DFT results

CInTh$_{3}$ (Pm$\bar{3}$m); GGA-PBEsol; magnetic moment 0.00 μB/formula unit
AlSi28C3 (I-43m); B3LYP; M$_{tot}$ 0.00 μB per formula unit
MoZr (Pm$\bar{3}$m); r²SCAN; magnetic moment per formula unit 0.00 μB
GeTa$_{3}$ (Cmcm); r²SCAN; M$_{tot}$ 0.00 μB per formula unit
cadmium niobate (Fd$\bar{3}$m); r²SCAN; magnetic moment per formula unit 0.00 μB
CoFeNi$_{3}$ (Cm); PBEsol+SOC; total magnetic moment 6.17 μB/formula unit
sodium nickel trifluoride (Pm$\bar{3}$m); PBE+U; total magnetic moment 0.00 μB per formula unit
C$_{3}$Fe$_{4}$O (R$\bar{3}$m); r²SCAN (remark: another spin order may be lower); net moment 7.27 μB/formula unit
La$_{6}$Ni$_{6}$P$_{17}$ (I$\bar{4}$3m); r²SCAN; total spin moment 0.00 μB per formula unit
Mg2O (P-3m1); r²SCAN; total magnetic moment 0.00 μB per formula unit
Ti6O11 (Imm2); r2SCAN+U; magnetic moment 0.00 μB per formula unit
GeSe$_{3}$ (Cmce); r2SCAN+rVV10; total magnetic moment per formula unit 0.00 μB
CdS$_{4}$Sc$_{2}$ (Cmcm); r²SCAN; total spin moment per formula unit 0.00 μB
N$_{32}$Ta$_{15}$WZn$_{8}$ (Cm); r²SCAN; magnetic moment 0.00 μB/formula unit
InNiHfF7 (Cmcm); r²SCAN (remark: another spin order may be lower); net moment 2.0 μB/formula unit
L12 FeNi$_{3}$ (Pm$\bar{3}$m); GGA-PBEsol; total spin moment 4.66 μB per formula unit